Simulation summary

TiMoSi4 (space group F222), spin-orbit: if heavy
functional: r2SCAN
phonon-limited resistivity at 300 K along the most conductive direction (r2SCAN, with any spin-orbit correction): 22.32 μΩ cm
ρ_max/ρ_min over directions (r2SCAN, SOC-corrected where applicable): 1.29
phonon-limited resistivity at 77 K from the Ziman formula (r2SCAN, including any spin-orbit correction): 2.04 μΩ cm
d ln ρe-ph/dT at T = 300 K (r2SCAN, SOC-corrected where applicable): 0.415 % per K
Drude relaxation time at 300 K: 18.2 fs
Drude plasma frequency calculated with r2SCAN: 3.22 eV

LiSc5Zr3N9 (space group Imm2), spin-orbit: if heavy
functional: r2SCAN
phonon-limited resistivity at 300 K along the most conductive direction (r2SCAN, with any spin-orbit correction): 16.53 μΩ cm
ρ_max/ρ_min over directions (r2SCAN, SOC-corrected where applicable): 1.41
phonon-limited resistivity at 77 K from the Ziman formula (r2SCAN, including any spin-orbit correction): 0.77 μΩ cm
phonon-limited temperature coefficient of resistivity α (300 K): 0.526 % per K
r2SCAN Drude scattering time τ of electrons at 300 K, including any SOC correction: 21.4 fs
ωp (r2SCAN + SOC correction, if any): 3.38 eV